formula & space group & method & remark & result \\
\hline
MgLu2SiO6 & R-3 & DFT (LDA) & doubtful: it includes the strain energy of another functional's geometry & E$_f$ -3.46 eV/atom \\
Na$_5$InS$_4$ & P2$_1$/m, #11 & DD-r2SCANH & - & computed largest E$_g$ near the Fermi energy 4.237 eV; computed occupied-unoccupied gap 4.237 eV \\